Simulation summary

formula	space group	system	method	remark	substitutional energy [eV]
CdHgTe₂	Pm, No. 6	Al substituting for Hg (site 1 of 3), 1/6 substitution	hybrid DFT (HSE06)	-	0.31
HgZn₂S₂Se	P3m1, No. 156	Ag substituting for Hg, 1/4 substitution	DFT (PBEsol)	-	0.66
Zr₂VS₄Te₂	-	P substituting for Te (next to 2 V and 1 Zr) in a sheet, 1/6 substitution	DFT (r2SCAN)	-	1.06
Au3O4	P21/c	Pd substituting for Au (site 2 of 2), 1 in 12	MACE-MPA-0 (machine-learned potential)	-	-0.77
1T-HfS₂	P3̄m1, No. 164	Mg substituting for Hf, 1/9 substitution	r²SCAN+rVV10	-	4.17
ZrTe	P-6m2	S substituting for Te, 1 in 18	hybrid DFT (HSE06)	doubtful: it includes the strain energy of another functional's geometry	-0.75
HgCr₂Se₄	I4₁/amd, No. 141	Ag substituting for Hg, 1/4 substitution	DFT (PBEsol)	-	0.21
BaCuBi	P6₃/mmc, No. 194	Sn substituting for Bi, 1/8 substitution	DFT (PBEsol)	-	0.45